Simulation summary

## monoclinic Tl3Ce2USe6 (C2/m)
r2SCAN+rVV10 results
electron effective mass m_n* (density of states): 15 m_e
effective density of states in the conduction band at room temperature: 1.4e+21 cm⁻³
energy offset of the next same-spin conduction band: 0.00 eV
effective mass (holes): 11 m_e
DOS effective mass m*_DOS (holes): 11 m_e
effective DOS N_v (T = 300 K): 9.1e+20 cm⁻³

## LaCeTi2O6 (Pmn21)
r2SCAN+U results
fully spin-polarised energy range at the top of the valence band: 3.30 eV
E_CBM(opposite spin) − E_CBM: 0.43 eV

## orthorhombic MgRuIn (Cmcm)
r2SCAN results
EFG tensor eigenvalue V_zz for Mg: 0.47 ×10²¹ V/m²
Mg quadrupolar asymmetry parameter η_Q: 0.30
abs(C_Q) for Mg: 2.27 MHz
highest Mg NQR frequency: 0.670 MHz
EFG tensor eigenvalue V_zz for Ru: 4.50 ×10²¹ V/m²
Ru quadrupolar asymmetry parameter η_Q: 0.17

## monoclinic Ag2CdCl4 (C2/m), lattice parameters set to K2CdCl4 values
PBEsol+D3(BJ) results
directionally averaged hole effective mass (harmonic mean): 0.912 m_e

## Hf3ZnN (Cmcm)
r2SCAN results
elastic stiffness constant C11: 311 GPa
elastic stiffness constant C12: 116 GPa
elastic stiffness constant C13: 90.0 GPa
elastic stiffness constant C22: 250 GPa
elastic stiffness constant C23: 92.5 GPa
elastic stiffness constant C33: 307 GPa

## orthorhombic BPH6 (Pmn2_1), (011) surface
r2SCAN+rVV10 results
surface energy σ: 0.25 J/m²

## Sc2AsS (R-3m)
r2SCAN results
superconducting critical temperature T_c at μ* = 0.10: 0.22 K
superconducting critical temperature T_c at μ* = 0.16: 0.00 K

## TiNb14Al (P4/mmm)
r2SCAN results
real dielectric function ε_1(633 nm): -10
ε″(633 nm): 19

## hexagonal LaAuZn (P-6m2)
r2SCAN results
enthalpy of formation: -0.72 eV per atom

## triclinic FeNi4Ru (P-1)
r2SCAN results
N(E_F): 0.93 per eV per atom

## orthorhombic ordered Cd0.5Mg0.5Se (Cmc2_1)
HSE12s results
remark: doubtful
directionally averaged hole effective mass (harmonic mean): 0.451 m_e

## tetragonal Rb2Ba6Sb5HO (I4/mcm)
r2SCAN+rVV10 results
specific heat c_v at 298 K: 0.219 J g⁻¹ K⁻¹

## tetragonal CdSb2 (I4_122)
HSE06 with spin–orbit coupling results
undoped Seebeck coefficient at room temperature in the density-of-states scattering model: -409 μV/K
undoped Seebeck coefficient at 600 K in the density-of-states scattering model: -306 μV/K
undoped Seebeck coefficient at 900 K in the density-of-states scattering model: -222 μV/K

## monoclinic Mg(VO)2(PO4)2 (C2/m)
r2SCAN+U results
elastic stiffness constant C11: 152 GPa
elastic stiffness constant C12: 48.8 GPa
elastic stiffness constant C13: 100 GPa
elastic stiffness constant C22: 295 GPa
elastic stiffness constant C23: 37.7 GPa
elastic stiffness constant C33: 261 GPa

## orthorhombic CaLa3Sn2 (Ibam)
r2SCAN results
⟨q_Bader⟩(Ca): 1.20 e
⟨q_Bader⟩(La): 1.03 e
⟨q_Bader⟩(Sn): -2.15 e

## MnCo2Ge (Fm-3m), +1.6% biaxial strain in the (001) plane
TASK results
remark: doubtful: the run may have ended in a false, metastable or unconverged electronic or spin state
total magnetic moment per atom: 1.33 Bohr magnetons per atom
experiment: unstrained MnCo2Ge (Fm-3m): saturation moment per atom = 1.27 μB (low temperature compared to Tc, SQUID magnetometry)